Computed values

When a NiSb/InP(001) Schottky contact is calculated with r²SCAN, the interface energy is 0.865 J/m². We ran r²SCAN on Mg7SiN6 in Ibam, #72 and found that its elastic constant (C11) is 314 GPa, its elastic constant (C12) is 39.6 GPa, its elastic constant (C13) is 78.7 GPa, its elastic constant (C22) is 299 GPa, its elastic constant (C23) is 86.9 GPa and its elastic constant (C33) is 171 GPa. We ran r2SCAN+rVV10 on Au(111) grown on SiC(110) (F-43m) (remark: this method failed a lab check: work of separation) and found that its work of separation is 2.25 J/m². When Ta2V3 in Fmmm, #69 is calculated with MACE-MPA-0 (machine-learned potential), the lowest optical phonon at the zone centre (negative if imaginary) is 68.88 cm⁻¹. We ran r2SCAN+rVV10 on Zr3WN6 in Cmc2_1, #36 and found that its largest acousto-optic figure of merit for longitudinal sound is 5.99 10⁻¹⁵ s³/kg, its largest Brillouin figure n⁷p²/ρv is 776 10⁻⁹ m² s/kg, its change of the mean refractive index with pressure is 3.71 10⁻³ per GPa and its largest stress-optic coefficient is 6.83 per TPa. We ran r2SCAN+U+rVV10 on FrTiI3 in C2/m, #12 and found that its largest spin moment within a sphere is 1.73 μB. When Fe2CoNi4 in Imm2, #44 is calculated with HISS, the calculated band gap is 0.00 eV. We ran r²SCAN on Na2MnN2 in Ibam, #72 and found that its mean field temperature is 1690 K, its Curie Weiss temperature is -1970 K, its magnon bandwidth is 463 meV and its fastest magnon speed is 170 km/s. We ran r²SCAN on Gd4Si2O7S3 in I41/amd and found that its Curie Weiss temperature is -14 K. When Y4CS2 in Cmmm, #65 is calculated with r²SCAN, the formation energy is -1.57 eV per atom. We ran r2SCAN+rVV10 shifted to the HSE06 gap on Sr5Ga2As6 in Pbam, #55 and found that its refractive index at 589 nm (along a) is 3.64, its refractive index at 589 nm (along b) is 3.56 and its refractive index at 589 nm (along c) is 4.00. We ran LDA on CuAlOSe in P4/nmm, #129 (under 2 GPa) and found that its density of states within about 0.2 eV of the Fermi level is 0.245 states/eV per atom. When NaLi5Br6 in C2/m, #12 is calculated with r2SCAN shifted to the HSE06 gap, the refractive index at long wavelengths is 1.79, the electronic permittivity is 3.21, the refractive index at 589 nm is 1.82, the birefringence at long wavelengths is 0.000, the birefringence at 589 nm is 0.000 and the Abbe number is 37. When Ba2Pd6Bi in C2/m, #12 is calculated with r²SCAN, the colour CIELAB (L*) is 73, the colour CIELAB (a*) is 5, the colour CIELAB (b*) is 4 and the colour CIELAB (C*) is 7. We ran r²SCAN on a dilute solid solution of gold in MnCo2Ga8 in Cmmm, #65 (remark: it replaces Ga) and found that its heat of solution at saturation is 0.47 eV and its change of volume is 3.1 Å³ per solute atom. We ran r2SCAN+U+rVV10 on CsMgMnBr5 in C2/c, #15 and found that its mean electron effective mass is 0.60 electron masses.